Computed values

1. BeSnPAs (I212121): DFT-LDA unit cell volume (Z = 4) 325.7 Å³
2. monoclinic Ni2TiTe2 (C2/m, no. 12): r²SCAN+rVV10 unit cell volume 201.7 Å³, number of atoms in the cell 10
3. orthorhombic GeSi5C6 (C222, no. 21): GFN1-xTB (tight binding) unit cell volume 274.2 Å³, number of formula units Z 2, volume per atom 11.42 Å³
4. AlB2-type TaB2: DFT (PBE) unit cell volume (Z = 1) 27.69 Å³
5. monoclinic SnReSe4 (P2/m, no. 10): rev-vdW-DF2 unit cell volume 139.2 Å³, number of formula units Z 1
6. tetragonal Ca5AuZn4 (P4/mmm, no. 123): DFT (PBEsol) unit cell volume 234.4 Å³, number of formula units Z 1, volume per atom 23.44 Å³
7. trigonal CoPtIr2Si5 (P3m1, no. 156): r2SCAN meta-GGA unit cell volume 132.9 Å³, number of atoms in the cell 9
8. tetragonal Ta5Re2Pd (P4/mmm, no. 123): r2SCAN meta-GGA unit cell volume 133.0 Å³, number of formula units Z 1
9. tetragonal TeI4 (I4/mmm, no. 139): r²SCAN+rVV10 unit cell volume (Z = 2) 406.4 Å³, volume per atom 40.64 Å³
10. trigonal Ba3YN3 (P-3, no. 147): r2SCAN meta-GGA unit cell volume 1452 Å³, number of formula units Z 8, volume per atom 25.93 Å³
11. Eu2NiO4 (I4/mmm): r²SCAN+rVV10 unit cell volume 169.8 Å³, number of atoms in the cell 14, volume per atom 12.13 Å³
12. La2CuC (Immm): MACE-MPA-0 (machine-learned potential) unit cell volume (Z = 2) 202.5 Å³, volume per atom 25.31 Å³
13. tetragonal CoAuSn4 (P4/mmm, no. 123): r2SCAN meta-GGA unit cell volume (Z = 1) 132.9 Å³
14. HfZrNi6 (P-6m2): DFT (PBE) unit cell volume 104.6 Å³, number of formula units Z 1
15. periclase (MgO): PBEsol+D3(BJ) unit cell volume 73.95 Å³, number of formula units Z 4, volume per atom 9.244 Å³
16. Mn3N (P6322): r²SCAN+rVV10 unit cell volume 92.80 Å³, number of formula units Z 2, volume per atom 11.60 Å³
17. monoclinic K2PbThTe4 (P2/m, no. 10): r²SCAN+rVV10 unit cell volume 300.4 Å³, number of formula units Z 1
18. tetragonal BaSrTi2O6 (I4mm, no. 107): DFT (PBE) unit cell volume (20 atoms) 256.4 Å³
19. L10 FeNi (P4/mmm): DFT (PBEsol) unit cell volume (Z = 1) 21.73 Å³
20. hexagonal Ru6Ge2Si (P-62m, no. 189): DFT (PBEsol) unit cell volume (9 atoms) 120.2 Å³
21. monoclinic Rb3NbCO8 (Cm, no. 8): r2SCAN meta-GGA unit cell volume (26 atoms) 451.3 Å³, volume per atom 17.36 Å³
22. orthorhombic In5Al2PAs6 (Imm2, no. 44): DFT (PBEsol) unit cell volume (Z = 2) 733.7 Å³
23. tetragonal Sr2TaSnO6 (P4/mmm, no. 123): MACE-MPA-0 (machine-learned potential) unit cell volume 138.8 Å³, number of atoms in the cell 10, volume per atom 13.88 Å³
24. orthorhombic MoRuIrB6 (Ama2, no. 40): r2SCAN meta-GGA unit cell volume (36 atoms) 327.6 Å³